Calculations on monoclinic Mn-Fe-Ga compound Mn4FeGa [C2/m] with r2SCAN yield a net magnetic moment per formula unit of 0.00 μB.
With r2SCAN, we obtain for cubic Ti-Nb-Mo compound TiNb2Mo [F-43m] a magnetic moment of 0.00 μB per formula unit.
With r2SCAN, we obtain for rhombohedral Mn-Fe-Pt compound Mn2Fe3Pt3 [R3m] a net magnetic moment of 0.00 μB per formula unit.
Calculations on La3CuO5 [P63/mmc] with r2SCAN yield a total spin moment of 0.00 μB per formula unit.